First-principles data

Within r2SCAN meta-GGA, YPd<sub>14</sub>In (P4/mmm, No. 123) is found to have an intraband plasma frequency of 3.78 eV, a root-mean-square Fermi velocity of 3.11 ×10⁵ m/s, an interconnect figure of merit ρλ of 12.5 ×10⁻¹⁶ Ω m², a ħω_p,min of 3.32 eV, a maximum Drude plasma frequency of 4.00 eV and a ρλ product along the best axis of 11.4 ×10⁻¹⁶ Ω m². Within r2SCAN+rVV10, a film of Ag (100) (Fm-3m) on AlGaN<sub>2</sub> (010) (Pmc2<sub>1</sub>) [wurtzite (10-10)], lattice match 2 (remark: this method failed a lab check: work of separation) is found to have a work of separation of 1.47 J/m². Within HSE06 hybrid DFT, Sn(SCN)F(001) (Pnma, No. 62) (S termination above SnC, from the bulk band edges) is found to have a VBM depth below vacuum of 6.2 eV. NiNbSbO<sub>6</sub> (P4<sub>2</sub>nm, No. 102) was studied in r2SCAN+U, where its maximum on-site magnetic moment equals 1.71 μ_B, its magnetic polarization J equals 0.00 T and its energy gain of the FM state over the most stable alternative spin configuration equals -4 meV per magnetic atom. melt-quenched amorphous zirconium titanium gallium aluminum oxide (Ti/(Zr+Ti+Ga+Al) = 0.21, Ga/(Zr+Ti+Ga+Al) = 0.16, Al/(Zr+Ti+Ga+Al) = 0.15) was studied in r2SCAN+rVV10 (remark: a learned potential made the glass), where its mean Born effective charge (BEC) on aluminum atoms equals 3.08 e, its mean Born effective charge (BEC) on gallium atoms equals 3.28 e, its mean Born effective charge (BEC) on oxygen atoms equals -2.40 e, its mean Born effective charge (BEC) on titanium atoms equals 4.69 e and its mean Born effective charge (BEC) on zirconium atoms equals 5.18 e. Within r2SCAN meta-GGA, a crystalline Pd electrode on a-HfO<sub>2</sub>, with 7 O/nm² at the interface (remark: a learned potential made the glass; this method failed its lab check) is found to have an effective work function of 6.394 eV. Within r2SCAN meta-GGA, UHfN<sub>2</sub> (R-3m, No. 166) is found to have a magnitude of the U spin magnetic moment with spin-orbit coupling of 1.52 μ_B and a total spin magnetic moment with spin-orbit coupling of 2.01 μB per formula unit. Sr<sub>6</sub>CuBi<sub>2</sub> (P-62m, No. 189) was studied in r2SCAN+rVV10, where its G equals 17.0 GPa, its modulus of elasticity in tension equals 42.2 GPa, its transverse contraction ratio equals 0.24, its ρ equals 4.98 g/cm3, its bulk modulus under hydrostatic loading equals 27.0 GPa and its universal anisotropy index A^U equals 0.07.